intermetallic RhZnGa (Pmmm)
functional: r2SCAN
rhodium 4d density of states at the Fermi energy per eV per rhodium atom: 0.33
zinc 3d density of states at the Fermi energy per eV per zinc atom: 0.010
gallium 4s density of states at the Fermi energy per eV per gallium atom: 0.028
gallium 4p density of states at the Fermi energy per eV per gallium atom: 0.26